Formula	Space group	Method	Formation energy [eV per atom]
Zn4S2SeTe	I-42m	PBEsol	-0.6
Cs2HgSnS4	C2	HSE06	-0.8